Compound & Space group & Theory & Difference between the two highest principal refractive indices \\
\hline
bismuth selenochloride & C2/m & derived from perturbation theory for the dielectric response (r2SCAN) & 0.185 \\